DFT results

According to r2SCAN meta-GGA, TaAcO$_{4}$ in C2/c has a mean surface energy of the equilibrium shape of 0.92 J/m², a share of the equilibrium shape on its main form of face of 28 %, a flatness of the equilibrium shape of 1.44, an elongation of the equilibrium shape of 1.01, a sphericity of the equilibrium shape of 0.91 and a formation energy of a 5 nm particle of -3.400 eV per atom.
According to r2SCAN meta-GGA, PtNiSrGe$_{2}$ in I$\bar{4}$m2 has a plasma frequency of 5.06 eV, a rms Fermi velocity of 5.65 ×10⁵ m/s, a resistivity times mean free path of 11.2 ×10⁻¹⁶ Ω m², a lowest plasma frequency of 4.86 eV, a highest plasma frequency of 5.16 eV and a resistivity times mean free path along best axis of 10.1 ×10⁻¹⁶ Ω m².